PBE run on CdSSeZn (I2_12_12_1) finished: conventional cell volume = 395.3 Å³, number of formula units Z = 4, volume per atom = 24.70 Å³
HSE06 run on Pt3Ti5 (Cmmm) finished: conventional cell volume = 250.7 Å³, number of atoms in the cell = 16, volume per atom = 15.67 Å³
SevenNet-0+D3(BJ) (machine-learned potential) run on Al5AsSb4 (Imm2) finished: conventional cell volume (20 atoms) = 553.5 Å³
r2SCAN+U run on Cs2CaV2O7 (P21/c) finished: conventional cell volume = 886.1 Å³, number of atoms in the cell = 48
r2SCAN run on Li7Zn (Fm-3m) finished: conventional cell volume (Z = 4) = 582.1 Å³
r2SCAN run on PtIrCu2 (Fm-3m) finished: conventional cell volume (Z = 4) = 211.6 Å³
optPBE-vdW run on Cu5Ni2 (R-3m) finished: conventional cell volume (hexagonal axes, Z = 3) = 247.3 Å³
r2SCAN run on Ir7Os (Fm-3m) finished: conventional cell volume (Z = 4) = 453.4 Å³
HSE06 run on Al2Co3Ni (Cm) (remark: doubtful) finished: conventional cell volume = 149.2 Å³, number of formula units Z = 2
PET-OMat-S (machine-learned potential) run on MgPtTiZn (F-43m) finished: conventional cell volume = 254.4 Å³, number of atoms in the cell = 16, volume per atom = 15.90 Å³
r2SCAN run on C3Mo2Sc2 (C2/m) finished: conventional cell volume (Z = 2) = 183.0 Å³
r2SCAN+rVV10 run on AlCu2Se3 (Imm2) finished: conventional cell volume (Z = 2) = 251.4 Å³, volume per atom = 20.95 Å³
r2SCAN run on AlCu4Hf2Zn (P-3m1) finished: conventional cell volume = 118.9 Å³, number of formula units Z = 1
PBEsol run on A15 SnZr3 finished: conventional cell volume (Z = 2) = 172.5 Å³, volume per atom = 21.57 Å³
r2SCAN run on AcFr2S4Y (R-3m) finished: conventional cell volume (hexagonal axes, 24 atoms) = 796.1 Å³
rVV10 run on HgIn2S4 (Fd-3m) finished: conventional cell volume (Z = 8) = 1366 Å³